Computed values

Ge6TeSe2S3 (P1, triclinic) / PBEsol / mean bond length at the S site for 6-fold coordination: 2.761 Å